- tetragonal ZnMn2F6 (zinc manganese fluoride) (space group P42/mnm, No. 136): r2SCAN+U net magnetic moment μ 0.00 μ_B/atom
- monoclinic La-Au-Zn compound LaAu9Zn3 (space group C2/m, No. 12): r2SCAN reflectivity for light of wavelength 450 nm 55 %, reflectivity for light of wavelength 550 nm 67 %, reflectivity for light of wavelength 633 nm 71 %, reflectivity for light of wavelength 650 nm 72 %
- C12H8Hg2I4N6 (space group P-1): r2SCAN+rVV10 n(Hg 5d) per atom summed over filled states 10, mercury 5d band centre (filled states only, valence band top at zero) -5.96 eV, n(C 2p) per atom summed over filled states 2.7, carbon 2p band centre (filled states only, valence band top at zero) -5.72 eV, n(N 2p) per atom summed over filled states 3.3, nitrogen 2p band centre (filled states only, valence band top at zero) -5.04 eV
- (110)-oriented MgS4Yb2 thiospinel surface, terminated by a half-occupied layer of YbS2 over YbMgS2: r2SCAN local moment on the ytterbium atoms nearest the surface 0.51 Bohr magnetons
- Nb(110) contact to 1L-TiS3: r2SCAN+rVV10 (remark: the sheet didn't stay whole) energy per unit area to separate the interface into unrelaxed slabs 5.95 J m⁻², equilibrium interlayer distance d_eq 1.91 Å, contact work function 4.73 eV, vacuum-level shift ΔE_vac upon sheet adsorption 0.101 eV
- orthorhombic Cs2Zn3O4 (cesium zinc oxide) (space group Ibam, No. 72), at 300 K: r2SCAN force from third-order IFCs as % of that from second-order IFCs at classical thermal displacements 24, Γ_4ph as a percentage of Γ_total for heat-carrying phonons 12, tunnelling contribution as a percentage of thermal conductivity 14
- trigonal Rb3KHg2F9 (rubidium potassium mercury fluoride) (space group P-3m1, No. 164): r2SCAN J_s 0.040 T, spin polarization P at the Fermi energy -100 %
- trigonal Au6Ge2SiSr3 (space group P-3m1, No. 164): r2SCAN Sr 4d projected DOS at the Fermi level (states/eV per Sr atom) 0.41, Au 5d projected DOS at the Fermi level (states/eV per Au atom) 0.077, Ge 4s projected DOS at the Fermi level (states/eV per Ge atom) 0.023, Ge 4p projected DOS at the Fermi level (states/eV per Ge atom) 0.48, Si 3p projected DOS at the Fermi level (states/eV per Si atom) 0.41
- orthorhombic Sn2O (tin oxide) (space group C222, No. 21): r2SCAN+rVV10 cell volume per atom 24.5 A^3/atom
- rhombohedral HIOZr (space group R-3m, No. 166), on the lattice of ThOHI: TASK calculated band-gap energy 3.14 eV
- tetragonal Sr-La-Bi compound SrLaBi (space group I4/mmm, No. 139): r2SCAN+rVV10 magnetic moment at the La site 0.37 Bohr magnetons
- monoclinic Rb2Ca2US6 (rubidium calcium uranium sulfide) (space group C2/m, No. 12): r2SCAN+rVV10 V_zz(Rb) -5.36 ×10²¹ V/m², quadrupole asymmetry parameter for rubidium 0.31, absolute value of the nuclear quadrupole coupling constant of rubidium 17.3 MHz, highest ν_NQR(Rb) 8.78 MHz, V_zz(Ca) 1.05 ×10²¹ V/m², quadrupole asymmetry parameter for calcium 0.10